Calculated properties

[r²SCAN+rVV10] Na2SrZnSb2 (Pmc21, No. 26): compression modulus = 34 GPa
[r²SCAN] Ba8CuIn2 (C2/m, No. 12): calculated E_g = 0.00 eV
[r²SCAN] Ba5(AsO4)2(SO4)S (Pm): elastic constant C46 = 0.4 GPa
[r²SCAN] NbCrB (Pnma, No. 62): modulus of rigidity (G) = 178 GPa, modulus of elasticity = 438 GPa
[r²SCAN] Zn3BeS4 (R3m, No. 160), evaluated at temperature T = 300 K: force from third-order IFCs as % of that from second-order IFCs at classical thermal displacements = 19, percentage of the inverse lifetime of heat-carrying phonons due to four-phonon collisions = 11, percentage of κ_lat carried by phonon coherences = 2
[r²SCAN] FeIr3 (I4/mmm, No. 139): theoretical density = 19.05 g cm⁻³, formation energy with respect to competing phases = 16 meV per atom, crystal binding energy relative to isolated atoms = 6.61 eV/atom, DOS at the Fermi level = 0.62 per eV per atom [experimental value: FeIr3 (chengdeite, Pm-3m): density 19.3 g/cm³ (X-ray density)]
[LDA] LiTiIrSn (F-43m): elastic tensor component C44 = 105.5 GPa, Poisson's ratio (Voigt–Reuss–Hill average) = 0.303, longitudinal wave speed c_L in a polycrystal = 5.128 km/s, polycrystalline shear wave velocity = 2.725 km/s, Debye temperature derived from elastic moduli = 369.3 K
[r²SCAN with HSE06 band edges] α-YSF, Eu incorporated on the Y sublattice: ZPL (h⁺ capture at q = -1) = 1.53 eV, Franck-Condon shift d_FC for capture of a hole by a center of charge -1 = 0.34 eV, peak emission energy E_em for hole capture at charge -1 (if radiative) = 1.20 eV
[r²SCAN] Y4Ni3Rh (Pmm2, No. 25): energy width ΔE of the hyperbolic window = 0.00 eV, mean imaginary part of the interband dielectric function from 800 to 2500 nm = 28
[r²SCAN] Ti3Ag2 (I4/mmm, No. 139): average volume per atom = 17.1 Å^3/atom
[r²SCAN+U] Rb2Ni3PdF12 (R-3m): energy separation between the spin-up and spin-down valence band maxima = 0.23 eV, energy separation between the spin-up and spin-down conduction band minima = 0.02 eV
[r²SCAN] Cu3Au-type TiIr3: colour parameter L* = 82, CIELAB red-green coordinate a* = -1, CIELAB b* = -5, CIELAB chroma C* = 5